At the r²SCAN level, LaIrAsO [P4/nmm, #129] shows a states at the Fermi level per eV per atom of its element (La 5d) of 0.17, a states at the Fermi level per eV per atom of its element (La 4f) of 0.075, a states at the Fermi level per eV per atom of its element (Ir 5d) of 0.36, a states at the Fermi level per eV per atom of its element (As 4s) of 0.007, a states at the Fermi level per eV per atom of its element (As 4p) of 0.33 and a states at the Fermi level per eV per atom of its element (O 2p) of 0.035.

At the r²SCAN level, La6Pt4Bi [Cmcm, #63] shows a states at the Fermi level per eV per atom of its element (La 5d) of 0.68, a states at the Fermi level per eV per atom of its element (La 4f) of 0.078, a states at the Fermi level per eV per atom of its element (Pt 5d) of 0.058, a states at the Fermi level per eV per atom of its element (Bi 6s) of 0.024 and a states at the Fermi level per eV per atom of its element (Bi 6p) of 0.18.

According to r²SCAN, LaPt2B2C [I4/mmm, #139] has a states at the Fermi level per eV per atom of its element (La 5d) of 0.54, a states at the Fermi level per eV per atom of its element (La 4f) of 0.087, a states at the Fermi level per eV per atom of its element (Pt 5d) of 0.26, a states at the Fermi level per eV per atom of its element (B 2p) of 0.20 and a states at the Fermi level per eV per atom of its element (C 2p) of 0.13.

At the r²SCAN level, Mg4Pd2InGa [P-6m2] shows a states at the Fermi level per eV per atom of its element (Pd 4d) of 0.13, a states at the Fermi level per eV per atom of its element (In 5s) of 0.051, a states at the Fermi level per eV per atom of its element (In 5p) of 0.68, a states at the Fermi level per eV per atom of its element (Ga 4s) of 0.049 and a states at the Fermi level per eV per atom of its element (Ga 4p) of 0.66.

At the r²SCAN level, SrIrPt [Imma, #74] shows a states at the Fermi level per eV per atom of its element (Sr 4d) of 0.10, a states at the Fermi level per eV per atom of its element (Ir 5d) of 0.92 and a states at the Fermi level per eV per atom of its element (Pt 5d) of 0.34.

According to r²SCAN, Rh2CuGa [P4/mmm, #123] has a states at the Fermi level per eV per atom of its element (Rh 4d) of 1.57, a states at the Fermi level per eV per atom of its element (Cu 3d) of 0.90, a states at the Fermi level per eV per atom of its element (Ga 4s) of 0.038 and a states at the Fermi level per eV per atom of its element (Ga 4p) of 0.10.

At the r²SCAN level, Y2IrZn [Fm-3m, #225] shows a states at the Fermi level per eV per atom of its element (Y 4d) of 0.53, a states at the Fermi level per eV per atom of its element (Ir 5d) of 0.31 and a states at the Fermi level per eV per atom of its element (Zn 3d) of 0.011.

According to r²SCAN, Y3Pd2Sn3 [Cmcm] has a states at the Fermi level per eV per atom of its element (Y 4d) of 0.46, a states at the Fermi level per eV per atom of its element (Pd 4d) of 0.14, a states at the Fermi level per eV per atom of its element (Sn 5s) of 0.015 and a states at the Fermi level per eV per atom of its element (Sn 5p) of 0.20.

According to r²SCAN, Ba2CaPt9 [R-3m, #166] has a states at the Fermi level per eV per atom of its element (Ba 5d) of 0.15, a states at the Fermi level per eV per atom of its element (Ca 3d) of 0.085 and a states at the Fermi level per eV per atom of its element (Pt 5d) of 0.66.

According to r²SCAN, NaBaRh4P4 [Cmmm, #65] has a states at the Fermi level per eV per atom of its element (Ba 5d) of 0.38, a states at the Fermi level per eV per atom of its element (Rh 4d) of 0.40 and a states at the Fermi level per eV per atom of its element (P 3p) of 0.27.

At the r²SCAN level, Ta2NbZn [P4/mmm, #123] shows a states at the Fermi level per eV per atom of its element (Ta 5d) of 0.88, a states at the Fermi level per eV per atom of its element (Nb 4d) of 0.66 and a states at the Fermi level per eV per atom of its element (Zn 3d) of 0.019.

According to r²SCAN, Mg14GaAl [Amm2] has a states at the Fermi level per eV per atom of its element (Ga 4s) of 0.096, a states at the Fermi level per eV per atom of its element (Ga 4p) of 0.44 and a states at the Fermi level per eV per atom of its element (Al 3p) of 0.43.

According to r²SCAN+rVV10, Cs3PbBi2 [Ibam, #72] has a states at the Fermi level per eV per atom of its element (Pb 6s) of 0.39, a states at the Fermi level per eV per atom of its element (Pb 6p) of 0.051, a states at the Fermi level per eV per atom of its element (Bi 6s) of 0.011 and a states at the Fermi level per eV per atom of its element (Bi 6p) of 1.03.

At the r²SCAN level, MgNiIrSn [F-43m, #216] shows a states at the Fermi level per eV per atom of its element (Ni 3d) of 0.86, a states at the Fermi level per eV per atom of its element (Ir 5d) of 0.73, a states at the Fermi level per eV per atom of its element (Sn 5s) of 0.053 and a states at the Fermi level per eV per atom of its element (Sn 5p) of 0.39.

According to r²SCAN, MnRuIr6 [P-6m2, #187] has a states at the Fermi level per eV per atom of its element (Mn 3d) of 0.46, a states at the Fermi level per eV per atom of its element (Ru 4d) of 1.03 and a states at the Fermi level per eV per atom of its element (Ir 5d) of 0.80.

According to r²SCAN+rVV10, PdNTe [P2_1/c, #14] has a states at the Fermi level per eV per atom of its element (Pd 4d) of 0.27, a states at the Fermi level per eV per atom of its element (N 2p) of 0.005, a states at the Fermi level per eV per atom of its element (Te 5s) of 0.020 and a states at the Fermi level per eV per atom of its element (Te 5p) of 0.39.